Simulation summary

Hf5NiSb3 [P6_3/mcm, hexagonal]
functional: PET-OMat corrected by r2SCAN, by thermodynamic integration
melting point: 1705 K
heat of fusion by a potential corrected by DFT: 215.1 kJ/mol
change of volume on melting by a potential corrected by DFT: 8.5 %

MoAl4 [C2]
functional: PET-MAD corrected by r2SCAN, by thermodynamic integration
melting point: 1626 K
heat of fusion by a potential corrected by DFT: 115.0 kJ/mol
change of volume on melting by a potential corrected by DFT: 9.3 %
experiment: MoAl4 (Cm): melting point = 1130 °C (incongruent)

CsCl-type PdIn
functional: PET-MAD corrected by r2SCAN, by thermodynamic integration
melting point: 1172 K
heat of fusion by a potential corrected by DFT: 28.2 kJ/mol
change of volume on melting by a potential corrected by DFT: 9.3 %
experiment: melting point = 1285 °C (CsCl type)